Computed values

- PdPtGe2 (space group Pmn2_1): DFT (PBE) unit cell volume 134.1 Å³, number of formula units Z 2
- Rb5NaSe3 (space group P-62m): PET-OMAD-S (machine-learned potential) unit cell volume (9 atoms) 360.5 Å³, volume per atom 40.05 Å³